First-principles data

Q: What does r²SCAN give for orthorhombic Sr3Ag4Zn4 in Immm?
A: The convex hull distance ΔE_hull is 40 meV/atom, the atomization energy per atom is 2.30 eV per atom, the electronic DOS g(E_F) is 0.52 per eV per atom, the bare electronic specific heat coefficient γ is 13.5 mJ/(mol K²) and the volumetric mass density is 5.97 g/cc.